r2SCAN+rVV10 run on C15H15FN2O3 in P-1, No. 2 finished: N 2p orbital occupancy per atom = 3.8, centroid of the occupied N 2p PDOS (E_VBM = 0) = -5.26 eV, F 2p orbital occupancy per atom = 5.3, centroid of the occupied F 2p PDOS (E_VBM = 0) = -5.49 eV
r2SCAN run on K3Tl3ZrO8 in R-3m, No. 166 finished: Zr 4d orbital occupancy per atom = 1.7, centroid of the occupied Zr 4d PDOS (E_VBM = 0) = -2.70 eV, O 2p orbital occupancy per atom = 5.0, centroid of the occupied O 2p PDOS (E_VBM = 0) = -1.62 eV
r2SCAN run on Sr3Ni2Cu4P6 in Immm, No. 71 finished: Ni 3d orbital occupancy per atom = 8.9, occupied Ni 3d band center relative to the Fermi level = -2.10 eV, Cu 3d orbital occupancy per atom = 9.7, occupied Cu 3d band center relative to the Fermi level = -3.60 eV, P 3p orbital occupancy per atom = 4.2, occupied P 3p band center relative to the Fermi level = -3.82 eV
r2SCAN run on Sc4Co2RhGa in R-3m finished: Sc 3d orbital occupancy per atom = 1.9, occupied Sc 3d band center relative to the Fermi level = -1.90 eV, Co 3d orbital occupancy per atom = 7.8, occupied Co 3d band center relative to the Fermi level = -1.93 eV, Rh 4d orbital occupancy per atom = 8.4, occupied Rh 4d band center relative to the Fermi level = -2.78 eV
r2SCAN+U run on Na4Fe2O5 in P21/c, No. 14 finished: Fe 3d orbital occupancy per atom = 5.8, centroid of the occupied Fe 3d PDOS (E_VBM = 0) = -4.88 eV, O 2p orbital occupancy per atom = 5.2, centroid of the occupied O 2p PDOS (E_VBM = 0) = -2.18 eV
r2SCAN+rVV10 run on RbKHg2As2 in P-3m1 finished: Rb 4p orbital occupancy per atom = 6.0, occupied Rb 4p band center relative to the Fermi level = -11.95 eV, K 3p orbital occupancy per atom = 6.0, occupied K 3p band center relative to the Fermi level = -14.58 eV, Hg 5d orbital occupancy per atom = 9.9, occupied Hg 5d band center relative to the Fermi level = -7.55 eV
r2SCAN+rVV10 run on Sr3Bi2O in Cmcm, No. 63 finished: Bi 6s orbital occupancy per atom = 1.9, occupied Bi 6s band center relative to the Fermi level = -10.25 eV, Bi 6p orbital occupancy per atom = 4.3, occupied Bi 6p band center relative to the Fermi level = -1.63 eV, O 2p orbital occupancy per atom = 5.4, occupied O 2p band center relative to the Fermi level = -3.16 eV
r2SCAN run on AgSn2 in I4/mcm, No. 140 finished: Ag 4d orbital occupancy per atom = 9.8, occupied Ag 4d band center relative to the Fermi level = -5.38 eV, Sn 5s orbital occupancy per atom = 1.7, occupied Sn 5s band center relative to the Fermi level = -6.76 eV, Sn 5p orbital occupancy per atom = 2.5, occupied Sn 5p band center relative to the Fermi level = -3.25 eV
r2SCAN+rVV10 run on Ag3Bi8S13 in C2/m, No. 12 finished: Ag 4d orbital occupancy per atom = 9.9, occupied Ag 4d band center relative to the Fermi level = -4.31 eV, Bi 6s orbital occupancy per atom = 1.9, occupied Bi 6s band center relative to the Fermi level = -11.57 eV, Bi 6p orbital occupancy per atom = 2.2, S 3p orbital occupancy per atom = 4.7
r2SCAN run on Fe2MnGa in I4/mmm, No. 139 finished: Fe 3d orbital occupancy per atom = 6.7, occupied Fe 3d band center relative to the Fermi level = -2.87 eV, Mn 3d orbital occupancy per atom = 5.7, occupied Mn 3d band center relative to the Fermi level = -2.65 eV, Ga 4s orbital occupancy per atom = 1.3, occupied Ga 4s band center relative to the Fermi level = -7.58 eV
r2SCAN run on Mg4Ag2Ga5 in P2/m finished: Ag 4d orbital occupancy per atom = 9.8, occupied Ag 4d band center relative to the Fermi level = -5.65 eV, Ga 4s orbital occupancy per atom = 1.4, occupied Ga 4s band center relative to the Fermi level = -6.06 eV, Ga 4p orbital occupancy per atom = 2.6, occupied Ga 4p band center relative to the Fermi level = -3.35 eV
r2SCAN run on EuCu2Ge2 in I4/mmm, No. 139 finished: Eu 5d orbital occupancy per atom = 1.9, occupied Eu 5d band center relative to the Fermi level = -3.41 eV, Eu 4f orbital occupancy per atom = 6.8, occupied Eu 4f band center relative to the Fermi level = -0.34 eV, Cu 3d orbital occupancy per atom = 9.7, occupied Cu 3d band center relative to the Fermi level = -3.36 eV